DFT results

[r²SCAN] RhNi4La2Si3 (#115): interband ε2 (0.5 eV) = 75, interband ε2 (0.75 eV) = 35, interband ε2 (1 eV) = 26, interband ε2 (1.25 eV) = 21, interband ε2 (1.5 eV) = 22, interband ε2 (2 eV) = 15
[r²SCAN] Ga3CuY3Si2 (#189): states at the Fermi level = 0.35 per eV per atom
[r2SCAN+rVV10] Zn3TeS2 (Cc): magnetic moment = 0.00 μB/atom
[r2SCAN+rVV10] NaBaBSe3 (C2/m): electron effective mass = 1.20 m_e
[r2SCAN+rVV10 with HSE06 band edges] spinel Sc2CdSe4, indium-on-cadmium substitution, growth conditions most conducive to defect formation: formation energy with Fermi level at valence band top (charge +1) = -0.99 eV, formation energy with Fermi level at valence band top (charge 0) = 0.35 eV
[r²SCAN] Nb3Mn2Ru (P4/mmm) (remark: metallic, and in good metals electrons carry most of the heat): bulk over shear modulus = 2.52, longitudinal sound speed = 6.30 km/s, transverse sound speed = 3.21 km/s, mean sound speed = 3.60 km/s, Debye temperature = 437 K, minimum lattice thermal conductivity = 1.2 W/(m K)
[r2SCAN + SOC] CrInF6 (#12): magnetic anisotropy constant = 0.10 MJ/m³, magnetic anisotropy energy = 0.063 meV per magnetic atom, magnetic anisotropy field = 0.72 T, magnetic hardness parameter = 1.02, bound on the energy product = 24 kJ/m³, spin magnetisation = 0.35 T
[r²SCAN] Au5As (#123): states at the Fermi level per eV per atom of its element (Au 5d) = 0.083, states at the Fermi level per eV per atom of its element (As 4s) = 0.035, states at the Fermi level per eV per atom of its element (As 4p) = 0.52
[PBEsol] WBaO4 (#141): transverse speed of sound in a polycrystal = 1.651 km/s, elastic Debye temperature = 208.0 K
[r2SCAN+rVV10 with HSE06 band edges] tetrairon nitride (111) (Pm-3m) on KPrTe2 (0001) (R-3m) (remark: this method failed a lab check: a barrier's change between two metals on one substrate; 4f levels left out): electron barrier = 1.77 eV, hole barrier = -0.17 eV
[r²SCAN] Zr2NiN2 (#139): shear modulus = 138 GPa, Young's modulus = 347 GPa
[r²SCAN] Zr2FeNiSb2 (R3m), at 600 K: lattice thermal conductivity = 7.8 W/(m K), isotopically pure lattice thermal conductivity = 7.9 W/(m K), lattice thermal conductivity in 100 nm grains = 6.0 W/(m K), lattice thermal diffusivity = 3.6 mm²/s, isochoric heat capacity = 2.16 MJ/(m³ K), heat capacity weighted anharmonic linewidth percent of frequency = 1.1